Compound	Space group	Case	Functional	Remark	Result
an amorphous solid of 50.0% Se, 50.0% Te by atoms	-	-	r2SCAN+rVV10	a learned potential made the glass	specific heat capacity in the harmonic approximation at 500 K 0.239 J/(g K); specific heat capacity in the harmonic approximation at 600 K 0.240 J/(g K)
CaMg2Hf9N3	No. 164	-	DFT-r2SCAN	-	formation enthalpy -0.6 eV per atom
Al2InB3P3Sb3	No. 157	-	DFT-PBEsol	-	reciprocal of the direction-averaged inverse hole effective mass 0.276 m0; G_H 54.62 GPa; polycrystalline Young's modulus (Hill) 135.3 GPa; highest Gamma-point phonon wavenumber of the calculated cell 657.9 cm⁻¹; mixing energy relative to InBPSb and AlBPSb in the P3m1 structure -5.487 meV/atom; Poisson's ratio (Voigt–Reuss–Hill average) 0.239
Nb4ZnGaC2	No. 187	-	DFT-r2SCAN	-	Im ε_inter at ħω = 0.5 eV 46; Im ε_inter at ħω = 0.75 eV 34; Im ε_inter at ħω = 1 eV 37; Im ε_inter at ħω = 1.25 eV 34; Im ε_inter at ħω = 1.5 eV 27; Im ε_inter at ħω = 2 eV 15
BaSrTe2	No. 160	-	DFT-r2SCAN	-	average volume per atom 41 Å^3/atom
BaPd2Al	R-3m	-	DFT-r2SCAN	-	spectral width of the indefinite-permittivity range 0.00 eV; mean ε2 over 800–2500 nm (interband only, no Drude term) 28
CaIrGa	No. 74	-	DFT-r2SCAN	-	lightness (L*) 76; color coordinate a* -1; CIELAB b* (+ yellow, − blue) 5; C*_ab 5
HfNb3O6	R-3	F on O's site, site 18f at 0.08 0.5 0.83, in the growth that favours it most	r2SCAN with HSE06 band edges	-	ΔH_f (E_F = E_VBM + E_g/2) 0.90 eV
CsClF6	No. 148	+1.6% (0001) biaxial strain, out-of-plane dimension fixed	HSE06+BSE	-	lowest direct exciton binding energy 3.064 eV; first bright exciton energy E_X 2.416 eV
largely disordered Cd3Hf on amorphous HfO2, interfacial oxygen 4.5 nm⁻²	-	-	DFT-r2SCAN	a learned potential made the glass; this method failed its lab check	effective metal work function 4.003 eV
Cs10Pt3Ge4	No. 121	-	DFT-HSE06	-	calculated electronic band gap 1.5 eV
VMo2	No. 63	(010) facet, 6.5 Å slab	DFT-HSE06	-	work function 4.8 eV
Mg8Cu2Ag	No. 12	-	DFT-r2SCAN	-	Im ε_inter at ħω = 0.5 eV 74; Im ε_inter at ħω = 0.75 eV 41; Im ε_inter at ħω = 1 eV 43; Im ε_inter at ħω = 1.25 eV 52; Im ε_inter at ħω = 1.5 eV 41; Im ε_inter at ħω = 2 eV 20
Sr2GaSiP	P21/m	-	r2SCAN+rVV10	-	average volume per atom 28 Å^3/atom
chalcopyrite CuBSe2	-	-	DFT-r2SCAN	-	average volume per atom 17 Å^3/atom
BaMg2Bi2	No. 164	(01-11) facet	DFT-r2SCAN	-	surface energy γ 0.4 J m⁻²